formula	space group	system	method	remark	result
SrCaTe2	R-3m	holes	r2SCAN+SOC	-	Seebeck coefficient at 900 K (doping 1e+18 per cm³) 606 μV/K; Seebeck coefficient at 900 K (doping 1e+19 per cm³) 408 μV/K; Seebeck coefficient at 900 K (doping 1e+20 per cm³) 219 μV/K; Seebeck coefficient at 900 K (doping 1e+21 per cm³) 77 μV/K
Pt6VY	P4/mmm, No. 123	-	r2SCAN	-	log moment slope with log volume 1.96; hydrostatic bulk modulus 214 GPa
Fe3Ru6Ti2HfC3	C2/m, No. 12	-	PET-OMat-S (machine-learned potential)	-	energy of formation -0.27 eV per atom
ScZrV2Sb2	I4mm	-	PBEsol	without LO-TO splitting	top optical phonon 293 cm⁻¹
NpCe3Sr3N8	R-3m, No. 166	-	r2SCAN	-	net moment 0.00 μB per atom
ordered Hg0.125Cd0.875Te	F-43m, No. 216	-	AMSET without the carriers' screening of phonons (r2SCAN's bands fitted to HSE06's, with spin-orbit coupling)	-	mobility of electrons at 600 K by AMSET 262 cm²/(V s); peak power factor with electrons at 600 K by AMSET 4.0 μW/(cm K²); Seebeck coefficient with 10¹⁹ electrons per cm³ at 600 K by AMSET -117 μV/K; peak figure of merit with electrons at 600 K for an assumed lattice 0.21; mobility of electrons at 600 K by AMSET along the second-best axis 262 cm²/(V s); rate at which polar phonons scatter electrons in the pure crystal at 600 K 61.6 per ps
Al2Ba2S5	C2/c, No. 15	-	r2SCAN+rVV10	-	mean electron mass 0.79 electron masses
Bi2NdO4I	P4/mmm, No. 123	antisite I on the O sublattice, in the growth that favours it most	r2SCAN with HSE06 band edges	-	formation energy with Fermi level in mid gap 3.95 eV
RuCaF6	C2/m, No. 12	-	r2SCAN+rVV10	-	energy above hull 23 meV/atom; cohesive energy 4.61 eV/atom; density 4.03 g/cm³
Ga7BN8	Cm, No. 8	-	r2SCAN	signs depend on the cell's orientation	second-harmonic coefficient (d11) -2.53 pm/V; second-harmonic coefficient (d13) 1.63 pm/V; second-harmonic coefficient (d12) 1.44 pm/V; second-harmonic coefficient (d33) 0.85 pm/V; second-harmonic coefficient (d32) -0.35 pm/V; second-harmonic coefficient (d31) 0.14 pm/V
In2SeSH2	P1	1 + 1 superlattice	MS0	-	calculated band gap 1.96 eV
ordered Cd0.5Zn0.5S0.75Se0.25	R3m, No. 160	-	LDA	-	hole mass (harmonic mean over directions) 0.278 m_e
AlZn2LiSe4	I-42m, No. 121	-	HSE06	-	net moment 0.00 μB per atom
Cu10SrO6	P21/c, No. 14	-	r2SCAN+U	-	density 5.68 g/cm³; energy above competing phases 30 meV/atom
Pmmn Cu3Sn(001) on P-3m1 Ag2BaS2(10-11)	-	-	r2SCAN+rVV10	-	shortest distance across 2.54 Å; interface dipole 0.99 eV
amorphous Ge44Sb21S23Se12	-	-	r2SCAN+rVV10	a learned potential made the glass; this method failed its lab check; its conductivities tend to be low	Allen-Feldman thermal conductivity (100 K) 0.180 W/(m K); Allen-Feldman thermal conductivity (150 K) 0.194 W/(m K); Allen-Feldman thermal conductivity (200 K) 0.199 W/(m K); Allen-Feldman thermal conductivity (250 K) 0.202 W/(m K); Allen-Feldman thermal conductivity (400 K) 0.206 W/(m K); Allen-Feldman thermal conductivity (500 K) 0.207 W/(m K)
Li2YSc6ZrV2N11	Pm	double counting: fixed, bands: r2scan, kelvin: 600	r2SCAN+DMFT at 600 K with a fixed double counting, paramagnetic	-	paramagnet's gap by DMFT 0.0 eV; paramagnet's largest lasting local moment along one axis by DMFT 1.26 μB; largest instantaneous local moment along one axis by DMFT 2.03 μB
In2Pd9Hf	P4/mmm, No. 123	-	r2SCAN	-	calculated band gap with spin-orbit coupling 0.00 eV
rutile SnO2	P42/mnm	interstitial Sn	r2SCAN with HSE06 band edges	further charges may be stable	unpaired electrons (charge +4) 0.00; unpaired electrons (charge +3) 1; unpaired electrons (charge +2) 0.00
InRh4Sc3	R-3m, No. 166	-	r2SCAN	-	resistivity times mean free path along worst axis 44.7 ×10⁻¹⁶ Ω m²
Ga2YLa	Amm2, No. 38	-	r2SCAN	-	mean Bader charge (La) 1.28 e; mean Bader charge (Y) 1.55 e; mean Bader charge (Ga) -1.42 e
Ca8SrSb6(0001) surface	R-3, No. 148	terminated by 3 Ca, with 3 Sb beneath	r2SCAN+rVV10	-	calculated gap at face 1.30 eV
RuTi3	Immm, No. 71	+2% biaxial strain in the (001) plane, other dimensions held	LDA	-	density of states within about 0.2 eV of the Fermi level 1.186 states/eV per atom; mean Fermi velocity 2.473 10⁵ m/s
Pt4Ni3Fe4	Immm, No. 71	-	r2SCAN	-	magnetisation 1.30 T; spin polarisation at Fermi level -56 %